Calculated properties

orthorhombic Ta3W in Immm, #71, neutral missing tantalum atom, under Ta-rich conditions, 4j site with fractional coordinates 0.5, 0, 0.26 by r²SCAN → unrelaxed formation energy E_f 4.06 eV
monoclinic Ca2CdI5Br in Cm, #8 by rVV10 → average electron effective mass 0.32 m_0